LaScGeO5 in C2/c
functional: r2SCAN meta-GGA
hole mass (at 4° from c): 0.80 m_e
hole mass (along b): 5.3 m_e
hole mass (at 4° from the normal to the bc plane): 8.6 m_e

K3Tl3CdF8 in R-3m
functional: r2SCAN meta-GGA
nearest neighbours (Cd–F): 2.25 Å
nearest neighbours (K–F): 2.63 Å
nearest neighbours (Tl–F): 2.76 Å

Rb2LiAgThO4 in Cm
functional: DFT-LDA
calculated band gap: 2.34 eV

NbV2O6 in Pc
functional: r2SCAN+U
density: 5.02 g/cm³
energy above competing phases: 7 meV/atom

AgCuSc2O4 in P-6m2, at 600 K
functional: r2SCAN meta-GGA
lattice thermal conductivity (a): 7.8 W/(m K)
lattice thermal conductivity (b): 7.8 W/(m K)
lattice thermal conductivity (c): 10 W/(m K)

CoPtTeO6 in P4_2nm
functional: r2SCAN+U
mean Bader basin volume (Co): 8.5 Å³
mean Bader basin volume (Pt): 12.5 Å³
mean Bader basin volume (Te): 9.1 Å³
mean Bader basin volume (O): 11.4 Å³

Zr3Ru2Si4 in C2/m
functional: r2SCAN meta-GGA
reflectance (450 nm): 48 %
reflectance (550 nm): 50 %
reflectance (633 nm): 52 %
reflectance (650 nm): 53 %

LaAuSi in I-4m2
functional: r2SCAN meta-GGA
volume: 23.5 Å³ per atom

beta-K2Te2 in P6_3/mmc, temp. 300 K
functional: r2SCAN+rVV10
frequency below which heat is carried in 100 nm grains (50%): 31 cm-1
frequency below which heat is carried in 100 nm grains (90%): 56 cm-1

UN in R-3m
functional: r2SCAN meta-GGA
plasma frequency: 3.57 eV
rms Fermi velocity: 3.49 ×10⁵ m/s
resistivity times mean free path: 14.1 ×10⁻¹⁶ Ω m²
lowest plasma frequency: 3.16 eV
highest plasma frequency: 4.26 eV
resistivity times mean free path along best axis: 11.0 ×10⁻¹⁶ Ω m²

Rh2CuV in Fm-3m, same cell size and shape as Rh2CuPb
functional: HSE06 hybrid DFT
lowest optical phonon at the zone centre (negative if imaginary): 74.64 cm⁻¹

In3AsTe3 in Cm
functional: r2SCAN+rVV10
calculated band gap: 0.11 eV

Tl2PdCl4 in P4/mmm
functional: r2SCAN+rVV10
vibrational free energy (50 K): 22 meV/atom
vibrational free energy (100 K): 14 meV/atom
vibrational free energy (200 K): -16 meV/atom
vibrational free energy (298 K): -57 meV/atom
vibrational free energy (600 K): -225 meV/atom
vibrational free energy (1000 K): -509 meV/atom

K2GeSe3 in P-1
functional: r2SCAN+rVV10
gap slope with pressure: -2.8 meV/GPa
calculated gap slope with log volume: 0.05 eV
calculated least direct gap slope with log volume: -0.34 eV
hydrostatic bulk modulus: 17.7 GPa

Ca3Si2O7 in Ima2
functional: DD-r2SCANH
calculated band gap: 8.44 eV

ScPdNiGa in P6_3mc
functional: PET-OMat-S (machine-learned potential)
bulk modulus: 117 GPa

Fr2RbH3 in I4/mmm
functional: r2SCAN+rVV10 shifted to the HSE06 gap
refractive index at 589 nm (across c): 1.84
refractive index at 589 nm (along c): 1.82

YSc2 in C2/m, (20-1) facet, terminated by 2 Sc over Y
functional: r2SCAN meta-GGA
outer atoms move out from slab middle (Sc): -0.24 Å

NaTlNpCl5 in C2/c
functional: r2SCAN+rVV10
site moments (Np): 3.68 μB

ordered Mg0.25Cd0.25Hg0.5S in I-42m, Zn incorporated on the Cd sublattice (Zn_Cd), 1/8 substitution
functional: r2SCAN meta-GGA
lattice constant a: 5.847 Å
lattice constant c: 11.59 Å
mean distance from the doped site to its 4 nearest neighbours: 2.361 Å
change in volume per atom: -0.792 %

Y2TeO6 in P2_12_12_1
functional: r2SCAN meta-GGA
electron mass (along a): 0.61 m_e
electron mass (along b): 0.64 m_e
electron mass (along c): 0.68 m_e

Zr3Co3Sb3H2 in P-62m
functional: r2SCAN meta-GGA
volume: 14.8 Å³ per atom

tetragonal AlInP2 (100) [zincblende (110)]/rhombohedral BaTiO3 (11-20) heterojunction
functional: r2SCAN+rVV10 with HSE06 band edges
valence offset (film less substrate): 3.44 eV
conduction offset (film less substrate): 1.96 eV

CaMgAg2Al2 in P-3m1
functional: r2SCAN meta-GGA
quadrupole coupling size (Mg): 2.26 MHz
highest NQR line (Mg): 0.677 MHz
field gradient Vzz (Ag): 4.96 ×10²¹ V/m²
field gradient's asymmetry (Ag): 0.00
field gradient Vzz (Al): 2.30 ×10²¹ V/m²
field gradient's asymmetry (Al): 0.00